{"formula": "PtCa2GeP4", "sg": "P1, triclinic", "xc": "r2SCAN", "volume per atom [Å^3/atom]": 21.0}
{"formula": "Fr2Te5", "sg": "C2/m, monoclinic", "xc": "r2SCAN+rVV10", "average Bader volume per Fr atom [Å^3]": 43.8, "average Bader volume per Te atom [Å^3]": 42.9}
{"formula": "Ga6RhY", "sg": "P4/mmm, tetragonal", "xc": "r2SCAN", "Drude plasma frequency [eV]": 5.40, "RMS Fermi velocity [×10⁵ m/s]": 8.60, "ρ0 × λ [×10⁻¹⁶ Ω m²]": 15.0, "minimum plasma frequency [eV]": 4.82, "maximum plasma frequency [eV]": 5.66, "best-axis ρλ [×10⁻¹⁶ Ω m²]": 13.6}
{"formula": "Pt2Rh3V", "sg": "Cmmm, orthorhombic", "xc": "r2SCAN", "average Bader volume per V atom [Å^3]": 8.9, "average Bader volume per Rh atom [Å^3]": 14.5, "average Bader volume per Pt atom [Å^3]": 16.2}
{"formula": "IrBiF8", "sg": "P21/m, monoclinic", "xc": "r2SCAN+rVV10", "F 2p orbital occupancy per atom": 5.5, "occupied F 2p band center relative to the valence band maximum [eV]": -3.98}
{"formula": "Cr3MnCu2Se8", "sg": "R-3m, rhombohedral", "case": "temperature: 600 K", "xc": "r2SCAN", "remark": "metallic, and in good metals electrons carry most of the heat; the lattice part leaves out scattering by electrons, so may be too high", "a-axis lattice thermal conductivity of a single 100 nm grain [W/(m·K)]": 3.1, "lattice thermal conductivity along the b axis within a single 100 nm grain [W/(m·K)]": 3.1, "grain-interior phonon thermal conductivity parallel to c at 100 nm grain size [W/(m·K)]": 2.9}
{"formula": "C19H17ClO", "sg": "P21", "xc": "r2SCAN+rVV10", "ΔHf [eV/atom]": -0.01}
{"formula": "TiWO5", "sg": "I-4", "xc": "r2SCAN+U, of the electrons alone, at long wavelengths", "Δn": 0.053, "RI": 2.374}
{"formula": "ScLiC", "sg": "F-43m, cubic", "xc": "r2SCAN", "volume per atom [Å^3/atom]": 12.5}
{"formula": "TiOs2Ge", "sg": "Fm-3m, cubic", "xc": "r2SCAN+rVV10", "magnetic moment [Bohr magnetons per atom]": 0.00}
{"formula": "Tc3Np2Ge4", "sg": "P21/c, monoclinic", "xc": "r2SCAN", "saturation magnetization [T]": 0.49, "degree of spin polarisation at the Fermi energy [%]": 39}
{"formula": "tungsten diarsenide", "sg": "C2/m, monoclinic", "case": "+1% strain applied along the [010] axis", "xc": "PBEsol", "minimum optical phonon frequency ω_min at the Γ point (imaginary modes negative) [cm-1]": 118.7}